Task: estimate the r2SCAN+rVV10+SOC result for Ta3Ti3WIr5 (Cmm2) (at 2.5 GPa).
Answer: DOS near EF (about ±0.4 eV) 0.603 states/eV per atom

Q: What does r²SCAN give for Be1 F3 Fr1 (Pnma)?
A: The electron effective mass along [001] is 0.41 m0, the effective electron mass in the a direction is 0.48 m0 and the electron effective mass me* along the b direction is 0.50 m0.

Q: What does r2SCAN+D4 give for Al6 Fr1 Li2 Sb3 Te6 (P-4m2)?
A: The magnetic moment is 0.0 μB per atom.

Task: estimate the r²SCAN result for Al1 Pt2 Y1 (P6_3/mmc).
Answer: ε1 at 633 nm -5.2 and imaginary part of the relative permittivity at 633 nm 11

Q: What does r2SCAN+rVV10 give for Y2HgS4 (Fd-3m)?
A: The energy above the ground-state hull is 28 meV atom⁻¹, the cohesive energy is 4.88 eV atom⁻¹, the density ρ is 4.76 g/cm^3 and the formation enthalpy with spin-orbit coupling is -1.776 eV atom⁻¹.

Q: What does r2SCAN+rVV10 give for Ba1 Cl4 La1 (C2/c)?
A: The average atomic basin volume of barium from Bader analysis is 26.3 Å3, the average atomic basin volume of lanthanum from Bader analysis is 21.9 Å3 and the average atomic basin volume of chlorine from Bader analysis is 31.0 Å3.

Q: What does r²SCAN give for Cd1 Ge1 O4 Sn1 (Pmc2_1)?
A: The lowest q = 0 optical phonon frequency ν_opt (minus sign if imaginary) is 66.10 1/cm.

Measurements on NaBr (Fm-3m) find a band gap of 7.5 eV (NaCl structure).
Task: estimate the DD-r2SCANH with spin-orbit coupling result for rock-salt sodium bromide (based on the r²SCAN-rVV10 crystal structure).
Answer: calculated VBM–CBM gap 7.2 eV

Task: estimate the r2SCAN + spin-orbit coupling result for As3 Ga5 S3 (Pmm2).
Answer: undoped electrical conductivity over relaxation time along the a axis at 900 K 0.0031 ×10¹⁸ per Ω m s, relaxation-time-normalized electrical conductivity of the undoped crystal parallel to the b axis at 900 K 0.00076 ×10¹⁸ per Ω m s and ratio of c-axis electrical conductivity to relaxation time at 900 K without doping 0.0012 ×10¹⁸ per Ω m s

Q: What does r²SCAN give for Gd2CuO4 (gadolinium cuprate) (Cmce) (absolute temperature 600 K)?
A: The percentage ratio of third-order to harmonic forces under classical thermal sampling is 22, the four-phonon scattering as a percentage of all scattering of heat-carrying phonons is 20 and the coherence contribution to lattice thermal conductivity in percent is 16.

Task: estimate the r2SCAN with HSE06 band edges result for Li_Ca in minrecordite (CaZn(CO3)2) (at the chemical potential limit most favorable to the defect) (remark: further charges may be stable).
Answer: defect formation enthalpy with the Fermi energy at midgap -0.28 eV

Task: estimate the r2SCAN+rVV10 result for Bi1 Sb5 Sr8 (I-4).
Answer: Sr 4d projected DOS at the Fermi level (states/eV per Sr atom) 0.33, Bi 6s projected DOS at the Fermi level (states/eV per Bi atom) 0.006, Bi 6p projected DOS at the Fermi level (states/eV per Bi atom) 1.91, Sb 5s projected DOS at the Fermi level (states/eV per Sb atom) 0.008 and Sb 5p projected DOS at the Fermi level (states/eV per Sb atom) 1.29

Q: What does HSE give for the (110) surface of Ti4TaRu (C2/m) (11.6 Å film)?
A: The electron work function is 3.4 eV.

Task: estimate the PET-MAD-S 1.6 (machine-learned potential) result for Al3 Cd1 Ge2 La3 (P-62m).
Answer: single-crystal elastic constant C44 45.05 GPa, Poisson's ratio (Voigt–Reuss–Hill average) 0.322, longitudinal wave velocity of the polycrystalline aggregate 4.199 km s⁻¹, transverse wave speed cT in a polycrystalline solid 2.152 km s⁻¹ and elastic Debye temperature θD 249.1 K

Q: What does r2SCAN + spin-orbit coupling give for positive charge carriers (holes) in inverse spinel zinc orthostannate (P4_122)?
A: The Seebeck coefficient S at T = 900 K and doping concentration 1e+18 cm⁻³ is 882 μV K⁻¹, the Seebeck coefficient S at T = 900 K and doping concentration 1e+19 cm⁻³ is 684 μV K⁻¹, the Seebeck coefficient S at T = 900 K and doping concentration 1e+20 cm⁻³ is 485 μV K⁻¹ and the Seebeck coefficient S at T = 900 K and doping concentration 1e+21 cm⁻³ is 287 μV K⁻¹.

Task: estimate the GGA-PBEsol result for Fe2 Mn3 Ni1 (I4/mmm).
Answer: magnetic moment 1.8 μB per atom

Q: What does r²SCAN give for Ga1 K1 O1 S1 (Pmc2_1)?
A: The average atomic basin volume of potassium from Bader analysis is 20.9 Å3, the average atomic basin volume of gallium from Bader analysis is 11.1 Å3, the average atomic basin volume of oxygen from Bader analysis is 17.4 Å3 and the average atomic basin volume of sulfur from Bader analysis is 34.6 Å3.

Task: estimate the MACE-MPA-0 (machine-learned potential) result for a neutral H interstitial in YInAl2N4 (I-4) (40-atom cell, from the pure elements).
Answer: E_f 0.2 eV

Task: estimate the r2SCAN+rVV10 result for the β-gallia-type Ga2O3 (010)/Pt (111) interface (remark: this method failed a lab check: a work of adhesion's change between two substrates).
Answer: interfacial work of separation 1.77 J/m², work of adhesion (limited to the metal's work of cohesion) 1.77 J/m² and equilibrium contact angle 99 °

Task: estimate the r²SCAN result for C1 Ca1 N1 Ni1 (P4/nmm).
Answer: volume-normalised absorption cross-section of a small spherical particle in water over 400–700 nm 20 μm²/μm³ and volume-normalised absorption cross-section of a small spherical particle in water over 700–1350 nm 12 μm²/μm³

Q: What does r²SCAN give for Ba3 Ga1 In1 Si2 (Imm2)?
A: The volume-normalised absorption cross-section of a small spherical particle in water over 400–700 nm is 12 μm²/μm³ and the volume-normalised absorption cross-section of a small spherical particle in water over 700–1350 nm is 4.8 μm²/μm³.

Q: What does r²SCAN give for Al3 Cu2 Ni1 Sc1 Ti2 (Amm2)?
A: The volume-normalised absorption cross-section of a small spherical particle in water over 400–700 nm is 16 μm²/μm³ and the volume-normalised absorption cross-section of a small spherical particle in water over 700–1350 nm is 5.3 μm²/μm³.

Q: What does r²SCAN give for TiRhP (Pnma)?
A: The second-order elastic constant C11 is 324 GPa, the second-order elastic constant C12 is 165 GPa, the second-order elastic constant C13 is 143 GPa, the second-order elastic constant C22 is 337 GPa, the second-order elastic constant C23 is 162 GPa and the second-order elastic constant C33 is 402 GPa.

Q: What does r²SCAN give for Gd1 H9 Re1 (P6_3/mmc)?
A: The energy above the ground-state hull is 47 meV atom⁻¹, the cohesive energy is 3.16 eV atom⁻¹, the density ρ is 6.83 g/cm^3 and the formation enthalpy with spin-orbit coupling is -0.190 eV atom⁻¹.

Task: estimate the r2SCAN+rVV10 result for In (110) on an InSe (0001) (P-6m2) substrate (remark: this method failed a lab check: work of separation).
Answer: interfacial work of separation 0.31 J/m²

Q: What does HSE06 + spin-orbit coupling give for electrons in the conduction band of Cu2ZnSnS4 (CZTS) (P-42m)?
A: The Seebeck coefficient S at T = 300 K and doping concentration 1e+18 cm⁻³ is -346 μV K⁻¹, the Seebeck coefficient S at T = 300 K and doping concentration 1e+19 cm⁻³ is -170 μV K⁻¹ and the Seebeck coefficient S at T = 300 K and doping concentration 1e+20 cm⁻³ is -56 μV K⁻¹.

Q: What does r2SCAN+rVV10 give for amorphous Zr0.57Ta0.27Al0.16O2.055 (remark: a learned potential made the glass)?
A: The glass-limit thermal conductivity at 300 K from Cahill's formula is 1.0 W/m·K, the high-temperature amorphous limit of thermal conductivity (Cahill–Pohl) is 1.2 W/m·K, the longitudinal sound velocity vl is 5.44 km s⁻¹ and the transverse sound velocity is 2.84 km s⁻¹.

Task: estimate the r²SCAN result for Ac1 Ir1 Li1 O5 (C2/c).
Answer: Ir spin moment magnitude (with SOC) 0.95 μ_B

Task: estimate the r²SCAN result for defect chalcopyrite zinc thiogallate (absolute temperature 300 K).
Answer: frequency at which the normalised accumulated lattice thermal conductivity for 100 nm crystallites reaches 50% 64 1/cm and frequency at which the normalised accumulated lattice thermal conductivity for 100 nm crystallites reaches 90% 104 1/cm

Q: What does r2SCAN+rVV10 give for Cu1 Hf1 (P4/nmm) (constrained to the HfPd lattice)?
A: The DOS near EF (about ±0.2 eV) is 0.534 states/eV per atom and the ⟨vF⟩ is 4.460 10⁵ m/s.

Q: What does PET-OMAD-S (machine-learned potential) give for SrAuZn3 (I4mm)?
A: The lowest q = 0 optical phonon frequency ν_opt (minus sign if imaginary) is 66.60 1/cm.

Q: What does r²SCAN give for In1 Rh4 Y3 (R-3m)?
A: The enthalpy of formation is -0.8 eV atom⁻¹.